Calculated properties

According to DFT (r2SCAN), Ca3Cu2Sn3 (Cmcm) has an energy above the ground-state hull of 14 meV/atom, a cohesive energy (E_coh) of 3.53 eV atom⁻¹, a density of states at the Fermi energy of 0.35 per eV per atom, an unrenormalized Sommerfeld coefficient γ_0 of 6.64 mJ/(mol K²), a theoretical density of 5.20 g/cm³ and a formation enthalpy with spin-orbit coupling of -0.551 eV atom⁻¹.

According to DFT (r2SCAN), MnRuIrGe (F-43m) has an energy above the ground-state hull of 19 meV/atom, a cohesive energy (E_coh) of 5.49 eV atom⁻¹, a density of states at the Fermi energy of 0.34 per eV per atom, an unrenormalized Sommerfeld coefficient γ_0 of 3.20 mJ/(mol K²), a theoretical density of 12.79 g/cm³ and a formation enthalpy with spin-orbit coupling of -0.347 eV atom⁻¹.

At the r2SCAN+rVV10 level, orthorhombic VCoSe₄ (Pmn2₁) shows an energy above the ground-state hull of 21 meV/atom, a cohesive energy (E_coh) of 4.04 eV atom⁻¹, a density of states at the Fermi energy of 0.28 per eV per atom, an unrenormalized Sommerfeld coefficient γ_0 of 3.96 mJ/(mol K²) and a theoretical density of 6.08 g/cm³.

According to DFT (r2SCAN), monoclinic Ag₃Cu₂Pd₄ (C2/m) has an energy above the ground-state hull of 54 meV/atom, a cohesive energy (E_coh) of 3.69 eV atom⁻¹, a density of states at the Fermi energy of 0.44 per eV per atom, an unrenormalized Sommerfeld coefficient γ_0 of 9.27 mJ/(mol K²) and a theoretical density of 10.81 g/cm³.

According to r2SCAN+rVV10, monoclinic HgCu₂GeTe₂Se₂ (C2) has an energy above the ground-state hull of 20 meV/atom, a cohesive energy (E_coh) of 3.13 eV atom⁻¹, a density of states at the Fermi energy of 0.01 per eV per atom, an unrenormalized Sommerfeld coefficient γ_0 of 0.16 mJ/(mol K²), a theoretical density of 6.64 g/cm³ and a formation enthalpy with spin-orbit coupling of -0.196 eV atom⁻¹.

According to DFT (r2SCAN), orthorhombic Hf₃S₄ (Cmmm) has an energy above the ground-state hull of 99 meV/atom, a cohesive energy (E_coh) of 6.06 eV atom⁻¹, a density of states at the Fermi energy of 0.40 per eV per atom, an unrenormalized Sommerfeld coefficient γ_0 of 6.58 mJ/(mol K²), a theoretical density of 8.33 g/cm³ and a formation enthalpy with spin-orbit coupling of -1.639 eV atom⁻¹.

According to DFT (r2SCAN), cubic GaCrRu₂ (Fm3̄m) has an energy above the ground-state hull of 0.0 meV/atom, a cohesive energy (E_coh) of 4.94 eV atom⁻¹, a density of states at the Fermi energy of 1.47 per eV per atom, an unrenormalized Sommerfeld coefficient γ_0 of 13.88 mJ/(mol K²) and a theoretical density of 10.16 g/cm³.

At the DFT (r2SCAN) level, orthorhombic Pd₅LaSb₂ (Immm) shows an energy above the ground-state hull of 90 meV/atom, a cohesive energy (E_coh) of 4.34 eV atom⁻¹, a density of states at the Fermi energy of 0.58 per eV per atom, an unrenormalized Sommerfeld coefficient γ_0 of 10.96 mJ/(mol K²), a theoretical density of 9.48 g/cm³ and a formation enthalpy with spin-orbit coupling of -0.649 eV atom⁻¹.

At the DFT (r2SCAN) level, cubic RuMnCrGe (F4̄3m) shows an energy above the ground-state hull of 0.0 meV/atom, a cohesive energy (E_coh) of 4.48 eV atom⁻¹, a density of states at the Fermi energy of 0.47 per eV per atom, an unrenormalized Sommerfeld coefficient γ_0 of 4.44 mJ/(mol K²) and a theoretical density of 8.63 g/cm³.

At the DFT (r2SCAN) level, monoclinic Zn₄Cu₂Pd₃ (C2/m) shows an energy above the ground-state hull of 75 meV/atom, a cohesive energy (E_coh) of 3.24 eV atom⁻¹, a density of states at the Fermi energy of 0.28 per eV per atom, an unrenormalized Sommerfeld coefficient γ_0 of 5.85 mJ/(mol K²) and a theoretical density of 9.66 g/cm³.

At the DFT (r2SCAN) level, rhombohedral Hf₄CaS₈ (R3̄m) shows an energy above the ground-state hull of 0.0 meV/atom, a cohesive energy (E_coh) of 5.84 eV atom⁻¹, a density of states at the Fermi energy of 0.31 per eV per atom, an unrenormalized Sommerfeld coefficient γ_0 of 9.6 mJ/(mol K²), a theoretical density of 5.58 g/cm³ and a formation enthalpy with spin-orbit coupling of -1.900 eV atom⁻¹.

According to DFT (r2SCAN), monoclinic Ga₂Pd₈Mg (C2/m) has an energy above the ground-state hull of 30 meV/atom, a cohesive energy (E_coh) of 4.16 eV atom⁻¹, a density of states at the Fermi energy of 0.35 per eV per atom, an unrenormalized Sommerfeld coefficient γ_0 of 9.1 mJ/(mol K²) and a theoretical density of 10.28 g/cm³.

At the r2SCAN+rVV10 level, hexagonal BiAg₂Sr₂Sb (P6̄m2) shows an energy above the ground-state hull of 4 meV/atom, a cohesive energy (E_coh) of 3.38 eV atom⁻¹, a density of states at the Fermi energy of 0.006 per eV per atom, an unrenormalized Sommerfeld coefficient γ_0 of 0.084 mJ/(mol K²), a theoretical density of 6.94 g/cm³ and a formation enthalpy with spin-orbit coupling of -0.777 eV atom⁻¹.

According to DFT (r2SCAN), tetragonal W₃Nb (P4/mmm) has an energy above the ground-state hull of 10 meV/atom, a cohesive energy (E_coh) of 7.64 eV atom⁻¹, a density of states at the Fermi energy of 0.37 per eV per atom, an unrenormalized Sommerfeld coefficient γ_0 of 3.52 mJ/(mol K²), a theoretical density of 16.39 g/cm³ and a formation enthalpy with spin-orbit coupling of -0.044 eV atom⁻¹.

According to DFT (r2SCAN), tetragonal In₂ZnMgSr (I4mm) has an energy above the ground-state hull of 102 meV/atom, a cohesive energy (E_coh) of 2.28 eV atom⁻¹, a density of states at the Fermi energy of 0.41 per eV per atom, an unrenormalized Sommerfeld coefficient γ_0 of 4.85 mJ/(mol K²) and a theoretical density of 5.25 g/cm³.

According to DFT (r2SCAN), SrLa2MgIr (P4/mmm) has an energy above the ground-state hull of 90 meV/atom, a cohesive energy (E_coh) of 4.05 eV atom⁻¹, a density of states at the Fermi energy of 0.52 per eV per atom, an unrenormalized Sommerfeld coefficient γ_0 of 6.15 mJ/(mol K²), a theoretical density of 5.66 g/cm³ and a formation enthalpy with spin-orbit coupling of -0.338 eV atom⁻¹.

According to DFT (r2SCAN), Pd2GaAl2 (P-3m1) has an energy above the ground-state hull of 33 meV/atom, a cohesive energy (E_coh) of 4.35 eV atom⁻¹, a density of states at the Fermi energy of 0.22 per eV per atom, an unrenormalized Sommerfeld coefficient γ_0 of 2.60 mJ/(mol K²) and a theoretical density of 6.99 g/cm³.

At the DFT (r2SCAN) level, monoclinic Y₆Si₂PSe₃ (C2/m) shows an energy above the ground-state hull of 3 meV/atom, a cohesive energy (E_coh) of 5.46 eV atom⁻¹, a density of states at the Fermi energy of 0.18 per eV per atom, an unrenormalized Sommerfeld coefficient γ_0 of 5.0 mJ/(mol K²) and a theoretical density of 4.86 g/cm³.

At the DFT (r2SCAN) level, Zr4ZnAlC2 (P-6m2) shows an energy above the ground-state hull of 92 meV/atom, a cohesive energy (E_coh) of 6.04 eV atom⁻¹, a density of states at the Fermi energy of 0.65 per eV per atom, an unrenormalized Sommerfeld coefficient γ_0 of 12.16 mJ/(mol K²) and a theoretical density of 5.79 g/cm³.

At the r2SCAN+rVV10 level, PtBi5 (Cm) shows an energy above the ground-state hull of 108 meV/atom, a cohesive energy (E_coh) of 3.17 eV atom⁻¹, a density of states at the Fermi energy of 0.35 per eV per atom, an unrenormalized Sommerfeld coefficient γ_0 of 4.92 mJ/(mol K²), a theoretical density of 11.66 g/cm³ and a formation enthalpy with spin-orbit coupling of 0.002 eV atom⁻¹.

According to r2SCAN+rVV10, monoclinic FeCoSe₄ (P2/m) has an energy above the ground-state hull of 69 meV/atom, a cohesive energy (E_coh) of 3.74 eV atom⁻¹, a density of states at the Fermi energy of 0.46 per eV per atom, an unrenormalized Sommerfeld coefficient γ_0 of 6.54 mJ/(mol K²) and a theoretical density of 6.42 g/cm³.

At the DFT (r2SCAN) level, LaPdZnAl2 (Imm2) shows an energy above the ground-state hull of 82 meV/atom, a cohesive energy (E_coh) of 3.97 eV atom⁻¹, a density of states at the Fermi energy of 0.55 per eV per atom, an unrenormalized Sommerfeld coefficient γ_0 of 6.50 mJ/(mol K²) and a theoretical density of 5.99 g/cm³.

At the DFT (r2SCAN) level, tetragonal In₃ZnSc₁₂ (P4/mmm) shows an energy above the ground-state hull of 44 meV/atom, a cohesive energy (E_coh) of 3.86 eV atom⁻¹, a density of states at the Fermi energy of 0.72 per eV per atom, an unrenormalized Sommerfeld coefficient γ_0 of 27.4 mJ/(mol K²) and a theoretical density of 4.34 g/cm³.

According to DFT (r2SCAN), orthorhombic InCu₃S₄ (Pmn2₁) has an energy above the ground-state hull of 11 meV/atom, a cohesive energy (E_coh) of 3.70 eV atom⁻¹, a density of states at the Fermi energy of 0.61 per eV per atom, an unrenormalized Sommerfeld coefficient γ_0 of 11.44 mJ/(mol K²) and a theoretical density of 4.71 g/cm³.

At the DFT (r2SCAN) level, tetragonal PdNi₂Y₃ (P4/mmm) shows an energy above the ground-state hull of 55 meV/atom, a cohesive energy (E_coh) of 4.80 eV atom⁻¹, a density of states at the Fermi energy of 0.64 per eV per atom, an unrenormalized Sommerfeld coefficient γ_0 of 9.06 mJ/(mol K²) and a theoretical density of 6.83 g/cm³.

According to DFT (r2SCAN), tetragonal Ti₅GeSb₂ (I4/mcm) has an energy above the ground-state hull of 0.0 meV/atom, a cohesive energy (E_coh) of 4.71 eV atom⁻¹, a density of states at the Fermi energy of 0.80 per eV per atom, an unrenormalized Sommerfeld coefficient γ_0 of 15.12 mJ/(mol K²), a theoretical density of 6.57 g/cm³ and a formation enthalpy with spin-orbit coupling of -0.656 eV atom⁻¹.

According to DFT (r2SCAN), Fe2RhAl4 (P2/m) has an energy above the ground-state hull of 69 meV/atom, a cohesive energy (E_coh) of 4.61 eV atom⁻¹, a density of states at the Fermi energy of 0.32 per eV per atom, an unrenormalized Sommerfeld coefficient γ_0 of 5.32 mJ/(mol K²) and a theoretical density of 5.42 g/cm³.

At the DFT (r2SCAN) level, TaMo (P21/m) shows an energy above the ground-state hull of 7 meV/atom, a cohesive energy (E_coh) of 6.98 eV atom⁻¹, a density of states at the Fermi energy of 0.53 per eV per atom, an unrenormalized Sommerfeld coefficient γ_0 of 2.48 mJ/(mol K²), a theoretical density of 13.78 g/cm³ and a formation enthalpy with spin-orbit coupling of -0.197 eV atom⁻¹.

At the DFT (r2SCAN) level, tetragonal Al₃SrGe (I4mm) shows an energy above the ground-state hull of 74 meV/atom, a cohesive energy (E_coh) of 3.59 eV atom⁻¹, a density of states at the Fermi energy of 0.49 per eV per atom, an unrenormalized Sommerfeld coefficient γ_0 of 5.75 mJ/(mol K²) and a theoretical density of 3.69 g/cm³.

At the DFT (r2SCAN) level, triclinic AgPdLa₃ (P1̄) shows an energy above the ground-state hull of 60 meV/atom, a cohesive energy (E_coh) of 4.15 eV atom⁻¹, a density of states at the Fermi energy of 0.85 per eV per atom, an unrenormalized Sommerfeld coefficient γ_0 of 10.00 mJ/(mol K²) and a theoretical density of 7.22 g/cm³.

According to DFT (r2SCAN), orthorhombic AlRu₃Ti₄ (Pmmm) has an energy above the ground-state hull of 41 meV/atom, a cohesive energy (E_coh) of 5.85 eV atom⁻¹, a density of states at the Fermi energy of 0.40 per eV per atom, an unrenormalized Sommerfeld coefficient γ_0 of 7.60 mJ/(mol K²) and a theoretical density of 7.35 g/cm³.

At the DFT (r2SCAN) level, Ca2Cu4AsP3 (P-4m2) shows an energy above the ground-state hull of 37 meV/atom, a cohesive energy (E_coh) of 3.89 eV atom⁻¹, a density of states at the Fermi energy of 0.27 per eV per atom, an unrenormalized Sommerfeld coefficient γ_0 of 6.5 mJ/(mol K²) and a theoretical density of 5.16 g/cm³.